BeSnP2 in I-42d, temperature: 300 by derived from AMSET without the carriers' screening of phonons (r2SCAN's bands fitted to HSE06's, with spin-orbit coupling), and from the phonons' Boltzmann equation (r2SCAN+rVV10) -> p-type zT_max at 600 K with κ_lat extrapolated from 300 K 0.129